TaAu3 (P4/mmm) by r2SCAN -> smallest principal value of the plasma frequency tensor 5.15 eV, highest Drude plasma frequency along any direction 7.16 eV, plasma frequency ωp along a 7.16 eV, Drude plasma frequency for E ∥ b 7.16 eV, plasma frequency along the c axis 5.15 eV, √⟨v_F²⟩ 7.47 10⁵ m/s